Computed values

Task: estimate the r2SCAN result for Co1 Cr1 Ru1 [P21/m, No. 11].
Answer: shear modulus 102 GPa, modulus of elasticity in tension 254 GPa, Poisson's coefficient ν 0.25, theoretical density 9.43 g/cm3, bulk modulus −V(∂P/∂V) 166 GPa and Ranganathan–Ostoja-Starzewski anisotropy index 0.15

Q: What does PBEsol give for Ga1 Rh1 Sr1 [P4/nmm, No. 129] ((001)-plane biaxial strain: +0.75%)?
A: The min. optical phonon freq. at Γ (imag. as negative) is 93.16 1/cm.

Task: estimate the r2SCAN result for Ag1 Al3 Ba1 [I4mm, No. 107].
Answer: elastic tensor component C11 106 GPa, elastic tensor component C12 18.8 GPa, elastic tensor component C13 44.8 GPa, elastic tensor component C33 81.6 GPa, elastic tensor component C44 44.7 GPa and elastic tensor component C66 30.2 GPa

Task: estimate the r2SCAN+D3(BJ)-ATM result for Ga2 Li2 S1 Te3 [C2, No. 5].
Answer: formation energy -0.85 eV per atom

Q: What does r2SCAN give for Co1 Pt3 V2 [Cmmm, No. 65]?
A: The K_0 is 215 GPa.

Task: estimate the r2SCAN+rVV10 result for the Tm2O2S(0001)/Bi2Se3(0001) interface.
Answer: work of separation 0.296 J/m2, minimum interfacial distance 3.12 angstrom and interfacial dipole 0.0345 eV

Task: estimate the r2SCAN with HSE06 band edges result for the a-SiO2/NiSb interface (remark: a learned potential made the glass; doubtful).
Answer: p-type SBH 4.654 eV

Q: What does r2SCAN+U give for Tl2WF7 [Cc]?
A: The Curie transition temperature is 0.58 K, the magnetic transition temperature (MFA) is 0.77 K, the Curie–Weiss temperature is 0.77 K, the magnon bandwidth is 0.60 meV, the spin wave stiffness D is 2.3 meV Å² and the A_exch is 0.01 pJ/m.

Task: estimate the r2SCAN result for Y6PtS5 [C2/m].
Answer: volume-specific absorption cross-section σ_abs/V of a small sphere in H₂O (400–700 nm) 35 μm²/μm³ and volume-specific absorption cross-section σ_abs/V of a small sphere in H₂O (700–1350 nm) 7.1 μm²/μm³

Q: What does r2SCAN+rVV10 give for C12H6O4S4 [P21/c, No. 14]?
A: The volume per atom is 12.0 Å^3/atom.

Task: estimate the r2SCAN+rVV10 with HSE06 band edges result for Ni(111) on a rutile-structured GeO2(110) substrate.
Answer: n-type SBH 1.29 eV

Q: What does r2SCAN with HSE06 band edges give for Vac_Cd in Cd1 S3 Zn2 [Cc, No. 9]?
A: The no-phonon line energy for electron trapping by the defect in charge state -1 is 1.56 eV, the structural relaxation energy after a defect of charge -1 captures an electron is 0.40 eV, the ⟨ħω⟩ (e⁻ capture, initial q = -1) is 23 meV, the Huang–Rhys factor (lower bound) for electron capture in the -1 charge state is 17.7, the classical electron capture barrier for charge state -1 is 0.84 eV and the peak emission energy E_em for electron capture at charge -1 (if radiative) is 1.16 eV.

Task: estimate the r2SCAN result for Ti6AuAs2 [P-62m].
Answer: imaginary part of the interband dielectric function at 0.5 eV 55, imaginary part of the interband dielectric function at 0.75 eV 39, imaginary part of the interband dielectric function at 1 eV 36, imaginary part of the interband dielectric function at 1.25 eV 40, imaginary part of the interband dielectric function at 1.5 eV 34 and imaginary part of the interband dielectric function at 2 eV 21

Q: What does r2SCAN give for Au6Zn2In [C2/m]?
A: The average partial charge on gold by Bader partitioning is -0.37 e, the average partial charge on zinc by Bader partitioning is 0.67 e and the average partial charge on indium by Bader partitioning is 0.88 e.

Q: What does r2SCAN+rVV10 and r2SCAN give for Sr3SnSe4 [Pmm2]?
A: The Fröhlich coupling constant α for electrons is 1.74, the electron-polaron binding energy E_b is 34 meV, the m*_pol (electron) is 0.46 m_e, the valence-band Fröhlich constant is 1.67, the h⁺ polaron binding energy is 33 meV and the polaron-renormalized hole effective mass is 0.45 m_e.

Q: What does r2SCAN+rVV10 give for Bi2 Ge3 S6 [R3m, No. 160]?
A: The total DOS at the Fermi energy calculated with SOC is 0.21 per eV per atom.

Q: What does PBEsol give for B7N5P2 [I-4m2]?
A: The volume per atom is 7.3 Å^3/atom.

Task: estimate the HSE06 result for SrPb(CN2)Cl2 [Cm].
Answer: calculated electronic band gap 4.02 eV

Q: What does r2SCAN give for amorphous cobalt-phosphorus (75 at.% Co and 25 at.% P) (remark: a learned potential made the glass)?
A: The mass per unit volume is 7.93 g/cm3.

Q: What does r2SCAN give for Ba1 Ca4 Mg1 [P4/mmm, No. 123]?
A: The V_zz at the Ba nucleus is -6.76 ×10²¹ V/m², the barium electric field gradient (EFG) asymmetry parameter is 0.00, the unsigned quadrupole coupling constant (QCC) of Ba is 38.6 MHz and the maximum barium nuclear quadrupole resonance (NQR) frequency is 19.3 MHz.

Q: What does r2SCAN give for Cu4Ga3AlSe8 [P1]?
A: The 3d orbital population per Cu atom (occupied states) is 9.8, the occupied Cu 3d band centre relative to the VBM is -1.81 eV, the 4s orbital population per Ga atom (occupied states) is 1.1, the occupied Ga 4s band centre relative to the VBM is -7.90 eV, the 4p orbital population per Ga atom (occupied states) is 1.7 and the 3p orbital population per Al atom (occupied states) is 1.6.

Q: What does r2SCAN+rVV10 give for the ZnF2(110)/AlGaN2(010) [wurtzite (10-10)] interface?
A: The work of separation is 1.46 J/m2, the minimum interfacial distance is 1.87 angstrom and the interfacial dipole is 1.48 eV.

Task: estimate the r2SCAN+rVV10 result for RbK3Pd2P2 [Pm].
Answer: site-projected magnetic moment of Pd 0.15 μB

Task: estimate the r2SCAN+SOC result for n-type conduction in Ag1 Sn1 Y1 [P63mc, No. 186] (remark: The undoped crystal's own electrons and holes change the coefficient by 10 μV/K or more up to 10²¹ per cm³ at 300 K, up to 10²¹ at 600 K and up to 10²¹ at 900 K, and the second set's often at heavier doping and lower temperature too. Those values hang on the overlap, and on giving electrons and holes the same relaxation time. r2SCAN can close a real gap. HSE06 gives these bands no gap).
Answer: S (300 K, doping 1e+18 cm⁻³) -15 μV/K, S (300 K, doping 1e+19 cm⁻³) -15 μV/K, S (300 K, doping 1e+20 cm⁻³) -15 μV/K and S (300 K, doping 1e+21 cm⁻³) -15 μV/K

Task: estimate the HSE06 result for Nb6 Pt1 Sn1 [Pm-3, No. 200].
Answer: calculated electronic band gap 0.00 eV

Task: estimate the r2SCAN+SOC result for In1 O1 Sc3 [Pm-3m, No. 221].
Answer: electronic DOS in a window of about ±0.2 eV centered on the Fermi energy 0.616 states/eV per atom

Task: estimate the r2SCAN result for InTa3Bi5 [P6/mmm] (-3% biaxial strain in the (10-10) plane, other dimensions held).
Answer: nearest-neighbor distance averaged over all atoms 3.007 angstrom, minimum first-shell distance around Bi 2.823 angstrom and d_max from Bi to its first coordination shell 3.321 angstrom

Task: estimate the HSE06+SOC result for n-type conduction in As3 Ga4 Sb1 [P-43m, No. 215].
Answer: peak τ-scaled power factor σS²/τ at room temperature 3.5 ×10¹⁰ W/(m K² s), peak τ-scaled power factor σS²/τ at 600 K 13 ×10¹⁰ W/(m K² s) and peak τ-scaled power factor σS²/τ at 900 K 30 ×10¹⁰ W/(m K² s)

Q: What does r2SCAN give for the (10-11) surface of Th4OsCSb2 [P-3m1]?
A: The vacuum work function is 3.97 eV.

Task: estimate the r2SCAN+U+rVV10 result for Mn4(C2O4)(PO4)2·2H2O [P21/c].
Answer: ΔE_hull 39 meV per atom and theoretical density 2.98 g/cm3

Q: What does r2SCAN give for Au3 In1 Mg1 [Cm, No. 8]?
A: The elastic tensor component C11 is 134 GPa, the elastic tensor component C12 is 83.8 GPa, the elastic tensor component C13 is 78.7 GPa, the elastic tensor component C22 is 124 GPa, the elastic tensor component C23 is 98.3 GPa and the elastic tensor component C33 is 119 GPa.

Q: What does r2SCAN give for Zn5SeS4 [I-4m2] (remark: signs depend on the cell's orientation)?
A: The r13 Pockels coefficient is 1.91 pm/V and the r51 Pockels coefficient is 1.91 pm/V.